Calculated properties

| compound | symmetry | method | DOS at EF [per eV per atom] |
|---|---|---|---|
| Hf3Zr3FeTe2 | P-62m | r2SCAN meta-GGA | 0.57 |
| Sr2Ir4Ga3Ge | P-4m2 | r2SCAN meta-GGA | 0.45 |
| tetragonal Ba₂Pd₄ZnSb₃ | P-4m2 | r2SCAN meta-GGA | 0.47 |
| tetragonal La₂Au₃Ga₄Al | P-4m2 | r2SCAN meta-GGA | 0.36 |
| orthorhombic Y₄PtCu₃ | Pmm2 | r2SCAN meta-GGA | 0.69 |
| tetragonal RhZn₂Al | I4/mmm | r2SCAN meta-GGA | 0.22 |
| rhombohedral PuPtH₆ | R-3m | r2SCAN meta-GGA | 0.24 |
| tetragonal La₅RhAg₄ | P4/mmm | r2SCAN meta-GGA | 0.86 |
| LaMgGeH | P4/nmm | r2SCAN meta-GGA | 0.028 |
| tetragonal NbSiTe | P4/nmm | r²SCAN+rVV10 | 0.43 |
| VMnAl | I4mm | r2SCAN meta-GGA | 0.31 |
| orthorhombic Hf₄Ti₃Nb | Pmm2 | r2SCAN meta-GGA | 0.89 |
| Co5Pt | P-62m | r2SCAN meta-GGA | 0.81 |
| monoclinic Hf₂Mn₂Si₂C | C2/m | r2SCAN meta-GGA | 0.41 |
| hexagonal Zr₄GeC₂Sb | P-6m2 | r2SCAN meta-GGA | 0.48 |
| tetragonal CuAg₂Au₉ | P4/mmm | r2SCAN meta-GGA | 0.27 |